DFT results

PET-OMat-S (machine-learned potential) gives hcp Tb (space group P63/mmc) a unit cell volume (2 atoms) of 65.04 Å³.

r²SCAN predicts that S1 Sn1 Sr3 (space group Pm-3m) has a unit cell volume of 179.5 Å³ and a number of formula units Z of 1.